With HSE06, we obtain for BCoFe (Ima2) (remark: doubtful) a highest zone-centre vibration of the computed cell of 577.0 cm⁻¹ and an energy of mixing from Fe2B and Co2B in the I4/mcm structure of -56.64 meV/atom.
With HSE06, we obtain for AgGaS<sub>2</sub> (P3m1) a highest zone-centre vibration of the computed cell of 367.1 cm⁻¹.
With PET-OMAD-S (machine-learned potential), we obtain for C<sub>16</sub>Ca<sub>7</sub>Mg (Fmmm) a highest zone-centre vibration of the computed cell of 1934 cm⁻¹.
With PBEsol, we obtain for H<sub>2</sub>La<sub>2</sub>SSe (P-3m1) a highest zone-centre vibration of the computed cell of 1094 cm⁻¹.
With r2SCAN, we obtain for AlGaMgS<sub>3</sub>Te (P1) a highest zone-centre vibration of the computed cell of 434.0 cm⁻¹.
With PET-OMAD-S (machine-learned potential), we obtain for Ag<sub>4</sub>InPd<sub>2</sub>Sb (Immm) a highest zone-centre vibration of the computed cell of 162.4 cm⁻¹.
Calculations on MnTe<sub>4</sub>Zn<sub>3</sub> (P-42m) (+1.6% biaxial (110) strain at constant perpendicular cell length) with r2SCAN yield a highest zone-centre vibration of the computed cell of 202.0 cm⁻¹, a largest spin moment on one atom of 4.513 μB, an energy relative to the unstrained cell of 4.985 meV/atom and a mean in-plane stress, positive in tension of 1.649 GPa.
With PET-OMAD-S (machine-learned potential), we obtain for BiIn<sub>2</sub>SbSn<sub>2</sub> (P-4m2) (remark: doubtful: the cells may differ in a second way, such as a distortion that only some of them made, so their differences needn't come from the stated change) a highest zone-centre vibration of the computed cell of 114.1 cm⁻¹.
With PBEsol, we obtain for GaP a highest zone-centre vibration of the computed cell of 359.2 cm⁻¹.